{"formula": "zinc-blende AlP", "sg": "F-43m", "xc": "HSE06", "unit cell volume [Å³]": 164.5, "number of atoms in the cell": 8}